DFT results

1. AlCuF6 (R-3, #148): DFT-PBEsol (remark: doubtful) electron effective mass 5.15 electron masses
2. EuO6Ra2Sb (Fm-3m, #225): DFT-r2SCAN electron effective mass 4.70 electron masses
3. Ce3PuO8 (Cmmm): DFT-r2SCAN electron effective mass 7.20 electron masses
4. K2Mn2C12O12·2H2O (P21/c): r2SCAN+rVV10 electron effective mass 39.00 electron masses
5. CaMg2Se3 (Immm, #71): DFT-PBEsol electron effective mass 0.17 electron masses
6. C16H15NOS (Cc): r2SCAN+rVV10 electron effective mass 4.50 electron masses
7. Tl2SrNpSe4 (P2/m): r2SCAN+rVV10 electron effective mass 3.50 electron masses
8. Tl(NH3)2F (C2/c): r2SCAN+rVV10 electron effective mass 0.93 electron masses